DFT results

## RbLiF2 (space group C2/c)
r2SCAN0 results
calculated least direct gap: 9.92 eV
density: 3.54 g/cm³
energy above competing phases: 3 meV/atom

## CaAlSiH (space group P3m1)
HSE06 hybrid DFT results
calculated band gap: 0.86 eV